Calculated properties

hybrid DFT (HSE06) run on BaInTiNbO6 (space group R3m) finished: calculated minimum direct band gap = 1.04 eV, calculated band-gap energy (incl. SOC) = 0.85 eV
hybrid DFT (HSE06) run on KBe3NiF9 (space group P-6c2) finished: calculated minimum direct band gap = 6.80 eV
DFT (r2SCAN) run on LiAg5F8 (space group C2) finished: calculated minimum direct band gap = 0.55 eV
r2SCANh run on NaSbO3 (space group Pm-3m) finished: calculated minimum direct band gap = 2.68 eV, ρ = 5.46 g/cm^3, formation energy with respect to competing phases = 117 meV/atom [lab value: NaSbO3 (brizziite, R-3): density 4.82 g/cm³ (specific gravity); NaSbO3 (ilmenite, R-3): band gap 3.6 eV]
hybrid DFT (HSE06) run on KAgSiAs2 (space group Cmme) finished: calculated minimum direct band gap = 1.18 eV, calculated band-gap energy (incl. SOC) = 0.93 eV
r2SCAN+U run on NiCrO3 (space group P-1) finished: calculated minimum direct band gap = 0.81 eV
hybrid DFT (HSE06) run on C6H4N2O6 (space group P21/c) finished: calculated minimum direct band gap = 3.22 eV, calculated band-gap energy (incl. SOC) = 3.22 eV
hybrid DFT (HSE06) run on Na3InS3 (space group C2/c) finished: calculated minimum direct band gap = 3.36 eV, calculated band-gap energy (incl. SOC) = 3.35 eV
r2SCAN+U+rVV10 run on Ni(NO3)2·4H2O (space group P-1) finished: calculated minimum direct band gap = 3.86 eV
hybrid DFT (HSE06) run on Pb2GdAl3O8 (space group Pn-3m) finished: calculated minimum direct band gap = 4.37 eV, calculated band-gap energy (incl. SOC) = 3.55 eV
hybrid DFT (HSE06) run on ordered Hg0.5Zn0.5O (space group R-3m) finished: calculated minimum direct band gap = 2.32 eV, calculated band-gap energy (incl. SOC) = 2.29 eV
r2SCANh run on Sr2Si5N8 (space group Pmn21) finished: calculated minimum direct band gap = 4.48 eV [lab value: optical gap 4.4 eV (approximate, reflection spectrum)]